zinc-blende Sn$_{0.5}$Ge$_{0.5}$ by GGA-PBEsol -> volume of the conventional unit cell 228.0 Å³, number of atoms in the cell 8
tetragonal Hf$_{3}$GeO$_{8}$ in No. 121 by r²SCAN -> volume of the conventional unit cell (24 atoms) 259.4 Å³
trigonal TiTa$_{2}$V$_{3}$N$_{6}$ in No. 156 by OFR2 -> volume of the conventional unit cell (12 atoms) 113.8 Å³, volume per atom 9.484 Å³
orthorhombic Sr$_{5}$Pt$_{4}$ in No. 62 by r²SCAN -> volume of the conventional unit cell (Z = 4) 1003 Å³
rhombohedral CeIrH$_{6}$ in No. 166 by r²SCAN -> volume of the conventional unit cell (hexagonal axes, Z = 3) 219.4 Å³
BaGe2 in P-3m1 by r2SCAN+rVV10 -> volume of the conventional unit cell (3 atoms) 82.27 Å³
TcOCl2 in C2/m by r2SCAN+rVV10 -> volume of the conventional unit cell (16 atoms) 296.8 Å³, volume per atom 18.55 Å³
orthorhombic TiPd$_{6}$Al$_{5}$ in No. 71 by r²SCAN -> volume of the conventional unit cell (Z = 2) 347.5 Å³, volume per atom 14.48 Å³
LaPt5 in Cmmm by GGA-PBEsol -> volume of the conventional unit cell 219.0 Å³, number of formula units Z 2
orthorhombic VMo$_{2}$SiC in No. 63 by r²SCAN -> volume of the conventional unit cell (Z = 4) 251.2 Å³, volume per atom 12.56 Å³
hexagonal zirconium nitride in No. 194 by MACE-MPA-0 (machine-learned potential) -> volume of the conventional unit cell 49.11 Å³, number of formula units Z 2
hexagonal In$_{2}$AlGaO$_{6}$ in No. 187 by SevenNet-0 (machine-learned potential) -> volume of the conventional unit cell 116.2 Å³, number of formula units Z 1